Simulation summary

P-type carriers in monoclinic mercuric iodate (space group No. 4) was studied in r2SCAN + SOC, where its Seebeck coefficient at 600 K (doping 1e+18 per cm³) equals 684 μV/K, its Seebeck coefficient at 600 K (doping 1e+19 per cm³) equals 486 μV/K, its Seebeck coefficient at 600 K (doping 1e+20 per cm³) equals 291 μV/K and its Seebeck coefficient at 600 K (doping 1e+21 per cm³) equals 123 μV/K.
tetragonal YZr₂Ru₃ (space group No. 123) was studied in DFT (r2SCAN), where its shear modulus equals 76.6 GPa, its Young's modulus equals 199 GPa, its Poisson ratio equals 0.30, its density equals 8.80 g/cm³, its hydrostatic bulk modulus equals 164 GPa and its universal anisotropy index equals 0.50.
monoclinic MgAg₂SiSSe₃ (space group No. 8) was studied in DFT (PBEsol) (remark: doubtful), where its static dielectric constant equals 9.7.
S-site F in orthorhombic boron thiophosphate (space group No. 23) (at the allowed chemical potentials that minimize its formation energy) was studied in r2SCAN+rVV10 with HSE06 band edges, where its formation energy with Fermi level at valence band top (charge +1) equals 0.47 eV, its formation energy with Fermi level at valence band top (charge 0) equals 1.49 eV and its formation energy with Fermi level at valence band top (charge -1) equals 3.15 eV.
Within r2SCAN+rVV10, monoclinic RbPb₂NpBr₈ (space group No. 10) is found to have an energy above hull of 88 meV/atom, a cohesive energy of 3.43 eV/atom, a density of 5.07 g/cm³ and a formation energy with spin-orbit coupling of -1.377 eV/atom.
tetragonal SrCaSn₂O₆ (space group No. 123) was studied in SCAN, where its median energy of the optical transitions equals 9.262 eV.
the cubic MgAg(100)/cubic LaTe(100) interface was studied in r2SCAN+rVV10, where its work of separation equals 1.21 J/m², its shortest distance across equals 3.36 Å and its contact potential equals 1.29 eV.
Within DFT (r2SCAN), NaPTeO5 (space group P-1) is found to have a field gradient Vzz (Te) of -55.9 ×10²¹ V/m² and a field gradient's asymmetry (Te) of 0.24.
Within DFT (PBEsol), trigonal KTlS (space group No. 156) is found to have an elastic constant C13 of 12.59 GPa, an elastic constant C33 of 27.84 GPa, an elastic constant C44 of 9.11 GPa, a Poisson's ratio (Hill average) of 0.294, a longitudinal speed of sound in a polycrystal of 2.444 km/s and a transverse speed of sound in a polycrystal of 1.321 km/s.
Within r2SCAN+rVV10, amorphous 78.8SiO₂–16.4Y₂O₃–4.8Al₂O₃ (mol%) (remark: a learned potential made the glass) is found to have a density of 3.18 g/cm³.
orthorhombic CaLaNi₂ (space group No. 38) was studied in DFT (r2SCAN), where its magnetic moment equals 0.00 μB/atom.
Within DFT (r2SCAN), rhombohedral Ca₂Ni₃Rh (space group No. 166) is found to have a reflectance (450 nm) of 51 %, a reflectance (550 nm) of 56 %, a reflectance (633 nm) of 61 % and a reflectance (650 nm) of 62 %.
Within DFT (r2SCAN), amorphous Mo51Y20Zr17Al12 (remark: a learned potential made the glass) is found to have a Kubo-Greenwood resistivity at 300 K of 164 μΩ cm.
Within DFT (PBEsol), the (100) tetragonal EuCuOSe surface (space group No. 129) (7.8 Å slab) is found to have a density of states within about 0.2 eV of the Fermi level of 1.487 states/eV per atom, a spin polarisation near the Fermi level of 89.17 % and a largest spin moment on one atom of 6.220 μB.
Experiment gives AlAsO4 (trigonal, P3121) a density of 3.36 g/cm³ (293 K, X-ray density). Within DFT (r2SCAN), AlAsO4 (space group P21) is found to have an energy above hull of 24 meV/atom, a cohesive energy of 5.12 eV/atom and a density of 2.80 g/cm³.
tetragonal Mn₂Au₃Cu (space group No. 123) was studied in DFT-LDA, where its magnetic moment equals 0.00 μB/atom.
rhombohedral RbLaS₂ (space group No. 166) was studied in r2SCAN+rVV10, where its mean phonon frequency (Rb) equals 80 cm-1, its mean phonon frequency (La) equals 112 cm-1 and its mean phonon frequency (S) equals 196 cm-1.
monoclinic Pt₂Se (space group No. 11) was studied in r2SCAN+rVV10, where its volume equals 19.1 Å³/atom.
Within DFT (PBEsol), cubic Mg₂ScZn (space group No. 216) is found to have a bulk modulus of 56 GPa.
Within r2SCAN+rVV10, monoclinic C₁₂H₁₉O₄P (space group No. 4) is found to have an electron density of states mass of 4.9 m_e, an effective density of conduction states at 300 K of 2.8e+20 per cm³, a distance to the next conduction band of 0.06 eV, a hole mass of 35 m_e, a hole density of states mass of 14 m_e and an effective density of valence states at 300 K of 1.4e+21 per cm³.
rhombohedral InSe(0001) deposited on cubic Si(110), fit 3 was studied in r2SCAN+rVV10 with HSE06 band edges, where its valence offset (film less substrate) equals 0.373 eV and its conduction offset (film less substrate) equals 0.381 eV.
Within DFT (r2SCAN), trigonal Mg₇In₂ (space group No. 162) is found to have an absorption of a small sphere in water (400 to 700 nm) of 4.6 μm²/μm³ and an absorption of a small sphere in water (700 to 1350 nm) of 1.3 μm²/μm³.
Within r2SCAN+rVV10 with HSE06 band edges, Zn-site Li in monoclinic HgZn₂Te₃ (space group No. 9) (lattice site 4a (0.0 0.25 0.5), growth environment most favourable for its incorporation) is found to have a formation energy with Fermi level in mid gap of 0.03 eV.
Within r2SCAN+rVV10, monoclinic RbAgHfTeSe₂ (space group No. 11) is found to have a field gradient Vzz (Hf) of -9.51 ×10²¹ V/m², a field gradient's asymmetry (Hf) of 0.84, a quadrupole coupling size (Hf) of 775 MHz, a highest NQR line (Hf) of 154 MHz, a field gradient Vzz (Te) of 22.5 ×10²¹ V/m² and a field gradient's asymmetry (Te) of 0.02.
Within DFT (r2SCAN), tetragonal VCuAu (space group No. 129) is found to have a sizes of spin moments (with spin-orbit coupling, V) of 1.27 μB.
Within r2SCAN+rVV10, monoclinic Nb₂WS₆ (space group No. 12) is found to have a unscreened plasma energy of free electrons of 1.83 eV, a least unscreened plasma energy over polarisations of 1.02 eV, a lowest plasmon of 21.79 eV, a sunlight absorbed by an opaque piece of 61 %, a daylight through a 10 nm film of 32 % and a width of hyperbolic range of 0.22 eV.
monoclinic Ba(IO₃)F (space group No. 14) was studied in r2SCAN+rVV10, where its formation energy equals -1.97 eV/atom.
hexagonal CaYGa (space group No. 194) was studied in DFT (r2SCAN), where its field gradient Vzz (Ca) equals -0.12 ×10²¹ V/m², its field gradient's asymmetry (Ca) equals 0.00, its quadrupole coupling size (Ca) equals 0.115 MHz, its highest NQR line (Ca) equals 0.025 MHz, its field gradient Vzz (Y) equals 0.23 ×10²¹ V/m² and its field gradient's asymmetry (Y) equals 0.00.
Within r2SCAN shifted to the HSE06 gap, triclinic barium tetraphosphate (space group No. 1) is found to have an onset of direct absorption at 1 per μm of 7.82 eV, a computed onset above band gap of 0.68 eV, an onset of direct absorption at 10 per μm of 8.60 eV, a direct absorption at 589 nm of 0.00 per μm and an efficiency of an ideal solar cell 0.5 μm thick by direct absorption of 0.0 %.
monoclinic rubidium orthosilicate (space group No. 15) was studied in DFT (r2SCAN), where its energy above hull equals 0.0 meV/atom, its cohesive energy equals 4.26 eV/atom and its density equals 3.99 g/cm³.
chernovite-(Y) (yttrium arsenate) (absolute temperature 300 K) was studied in DFT (r2SCAN), where its cubic forces at classical thermal displacements percent of harmonic equals 14, its four phonon percent of heat carrying phonons scattering equals 6 and its tunnelling percent of conductivity equals 3.
Within DFT (r2SCAN), cubic HfRhBi (space group No. 216) is found to have a largest longitudinal e of 0.44 C/m², a largest longitudinal d of 3.9 pC/N, a largest shear d of 6.7 pC/N, a size of hydrostatic d of 0.0 pC/N, a largest longitudinal g of 17.5 mV m/N and a largest thickness coupling k2 of 0.4 %.